GePN3 in C2/c / r2SCAN+rVV10 / cell volume 368.0 Å³ / number of atoms in the cell 40
SrPtSi in P2_13, no. 198 / DFT (PBE) / volume of the unit cell 279.8 Å³ / number of formula units Z 4 / volume per atom 23.32 Å³
BaAg2GeS4 in I-42m, no. 121 / DFT (r2SCAN) / unit cell volume 379.2 Å³ / number of formula units Z 2
Pb2MgGeSe2S2 in C2 / hybrid DFT (HSE06) / cell volume 773.2 Å³ / number of atoms in the cell 32